DFT results

| Compound | Symmetry | System | Functional | Relaxation volume of one N interstitial [Å3] | ΔM$_{tot}$ of the cell on adding one N atom [Bohr magnetons] |
|---|---|---|---|---|---|
| Ni3Si4 | R-3m | interstitial N | DFT-r2SCAN | 8.5 | 0.00 |